DFT results

[r²SCAN+rVV10] (PCl4)(Cl3) in P-421m, #113: minimum P–Cl interatomic distance = 1.96 Å, shortest Cl–Cl bond length = 2.30 Å
[r2SCAN] Pt5In in C2/m, #12: average Bader charge of Pt = -0.23 e, average Bader charge of In = 1.14 e
[HSE06] Pb2CdSeTe2 in C2/m, (110) surface, 8.3 Å film: calculated minimum direct energy gap = 1.991 eV
[r²SCAN shifted to the HSE06 gap] Zn2GeSe4 in I-4: real part of the refractive index at 589 nm with the electric field perpendicular to c = 2.96, nc(589 nm) = 2.99